Simulation summary

We ran perturbation theory (r2SCAN+U) on scheelite-type BaWO4 (space group I41/a) and found that its ε_∞ (AMSET input) is 3.3. When rhombohedral ordered Ge0.375Si0.625 (space group R3m) (uniaxial strain ∥ [0001]: +1.6%) is calculated with DFT (r2SCAN), the lowest optical-branch frequency at the BZ center (negative for an imaginary mode) is 64.97 1/cm. When monoclinic La8AgSn2 (space group C2/m) is calculated with DFT (r2SCAN), the ħω_p (intraband, unscreened) is 1.94 eV, the smallest principal value of unscreened ħω_p is 1.50 eV, the lowest-energy plasmon is 11.52 eV, the localised surface plasmon Q factor (−ε_1/ε_2) for 633 nm light is 0.26, the solar absorptance of an opaque sample is 39 % and the T_vis of a 10 nm film is 26 %. When Fe3Cu (space group Cmmm) is calculated with DFT (r2SCAN), the K_0 is 171 GPa.